Calculated properties

At the DFT-r2SCAN level, BaSr₂As₂O₈ (R-3m) shows a B_0 of 87 GPa. According to r2SCAN+SOC, Ru₂CoTa (P4/mmm) has a Co orbital magnetic moment (spin quantization axis along c) of 0.079 μ_B and an orbital moment of Co for a-axis magnetisation of 0.076 μ_B. At the DFT-r2SCAN level, MgGeP₂ (P-4m2) shows an average phonon frequency of the Mg atoms of 265 1/cm, an average phonon frequency of the Ge atoms of 184 1/cm and an average phonon frequency of the P atoms of 282 1/cm. According to r2SCAN+rVV10, AcIn₂RbCl₆ (R3) has an average QTAIM atomic volume of Rb of 28.1 Å^3, an average QTAIM atomic volume of In of 33.4 Å^3, an average QTAIM atomic volume of Ac of 25.9 Å^3 and an average QTAIM atomic volume of Cl of 34.6 Å^3.